DFT results

formula	space group	case	functional	result
V6Pd2CuAu	Amm2	-3% uniaxial strain along [001]	r²SCAN	longest distance from Cu to its first shell of neighbours 3.086 Å; mean transverse strain 1.267 %
monoclinic InCuBr<sub>4</sub>	C2/m	+1.2% (100) biaxial strain	r²SCAN+D3(BJ)	longest distance from Cu to its first shell of neighbours 2.707 Å; strain normal to the (100) plane -0.799 %